SevenNet-l3i5 (machine-learned potential) predicts that monoclinic RbAsCl$_{4}$ (C2) (remark: doubtful: it relaxed to a cell whose proportions differ from the given one's by over 8%) has a unit cell volume of 420.0 Å³ and a number of atoms in the cell of 12.